Calculated properties

## defect chalcopyrite cadmium indium telluride
PET-OMat-S (machine-learned potential) results
unit-cell volume: 524.0 Å³
number of atoms in the cell: 14

## monoclinic Zr6Bi6AgS19Cl5 [P21/m, no. 11]
r²SCAN+rVV10 results
unit-cell volume (74 atoms): 1832 Å³

## trigonal Bi2BaS6 [P-31m, no. 162]
DFT-HSE06 results
unit-cell volume: 269.3 Å³
number of formula units Z: 1
volume per atom: 29.92 Å³

## ilmenite sodium metaniobate
SevenNet-l3i5 (machine-learned potential) results
unit-cell volume (hexagonal axes): 404.1 Å³
number of formula units Z: 6

## trigonal SnHf7O [P3m1, no. 156]
DFT-r2SCAN results
unit-cell volume: 177.8 Å³
number of formula units Z: 1

## tetragonal NbHfSi [P4/nmm, no. 129]
DFT-r2SCAN results
unit-cell volume (6 atoms): 106.3 Å³
volume per atom: 17.72 Å³

## monoclinic Pb2Nb2O15Se4 [C2/c, no. 15]
DFT-PBEsol results
unit-cell volume (92 atoms): 1433 Å³

## orthorhombic Cu2SiS3 [Cmc21, no. 36]
DFT-r2SCAN results
unit-cell volume: 418.8 Å³
number of formula units Z: 4

## rhombohedral barium metatitanate
DFT-r2SCAN results
unit-cell volume (hexagonal axes): 195.6 Å³
number of formula units Z: 3
volume per atom: 13.04 Å³

## BaSrHf2O6 [P4/mmm]
DFT-PBE results
unit-cell volume: 145.6 Å³
number of formula units Z: 1

## rhombohedral Bi2CaLi4 [R-3m, no. 166]
DFT-r2SCAN results
unit-cell volume (hexagonal axes): 488.0 Å³
number of atoms in the cell: 21

## PdPt4Ni3 [P4mm]
PET-OMat-S (machine-learned potential) results
unit-cell volume: 111.0 Å³
number of formula units Z: 1
volume per atom: 13.88 Å³